First-principles data

r2SCAN run on YZr3Fe8 (R3m) finished: energy above hull (E_hull) = 18 meV per atom, crystal binding energy relative to isolated atoms = 5.01 eV per atom, total density of states (TDOS) at E_F = 0.52 per eV per atom, bare linear specific-heat coefficient γ_b = 14.6 mJ/(mol K²), density ρ = 7.31 g/cc
r2SCAN run on BiGaO₃ (R3c, #161) finished: S_vib at 50 K = 12.0 J/(mol K), S_vib at 100 K = 34.5 J/(mol K), S_vib at 200 K = 79.5 J/(mol K), S_vib at 298 K = 116.5 J/(mol K), S_vib at 600 K = 194.0 J/(mol K), S_vib at 1000 K = 255.5 J/(mol K)